First-principles data

Crystal	Symmetry	Functional	Density of states at the Fermi level [per eV per atom]
tetragonal AlMoV₁₄	P4/mmm, No. 123	r²SCAN	1.39
Sr3Cu3Si	C2/m	r²SCAN	0.46
LaIr4Zn	P-6m2	r²SCAN	0.72
tetragonal ordered BaZnGe₀.₅Si₀.₅	P4mm, No. 99	r²SCAN	0.11
monoclinic BiTi₈Sb₂	C2/m, No. 12	r²SCAN	0.55
monoclinic CrFeKS₃	P2₁/m, No. 11	r²SCAN	0.14
tetragonal Au₂Pd₅Te	I4/mmm, No. 139	r²SCAN	0.62
Au2BiSb	R-3m	r²SCAN+rVV10	0.43
tetragonal Nd₂LiSi₂	P4/mbm, No. 127	r²SCAN	0.48
orthorhombic Zn₃Pd₄La₂	Cmce, No. 64	r²SCAN	0.38
ThIr2Zn2	P4/mmm	r²SCAN	0.38
tetragonal In₄RhSc₅	P4/mmm, No. 123	r²SCAN	0.52
tetragonal ZnFe₂	I4₁/amd, No. 141	r²SCAN	0.42
tetragonal InBa	I4/mmm, No. 139	r²SCAN	0.77
orthorhombic InAu₃La₂	Fmmm, No. 69	r²SCAN	0.67
CrRu5Si4	P4/mmm	r²SCAN	0.29